Within GGA-PBEsol, Cu2GeO3 [Cmc2_1, orthorhombic] is found to have a conventional cell volume (Z = 4) of 298.6 Å³ and a volume per atom of 12.44 Å³.
Ga2AlAsSb2 [Imm2, orthorhombic] was studied in MACE-MPA-0 (machine-learned potential), where its conventional cell volume (12 atoms) equals 331.0 Å³.